DFT results

r2SCAN+rVV10 with HSE06 band edges gives the H interstitial in Rb2Hg2SnTe4 (C2/m) (in the growth that favours it most) an E_f(q = +1, EF = E_VBM) of 0.93 eV and an E_f(q = -1, EF = E_VBM) of 2.10 eV.